{"formula": "O7 S1 Si4", "sg": "R3m", "xc": "HSE", "theoretical least direct gap [eV]": 6.14}
{"formula": "Mn1 O5 Sr4", "sg": "R-3m", "xc": "r2SCAN+U", "remark": "the magnetic order is undecided", "net magnetic moment [μB per atom]": 0.50}
{"formula": "double perovskite Ba2CdWO6", "xc": "r2SCAN+U", "formation energy [eV per atom]": -2.64}
{"formula": "AuAgIn", "sg": "F-43m", "xc": "PET-OMat-S (machine-learned potential)", "formation energy [eV per atom]": -0.10}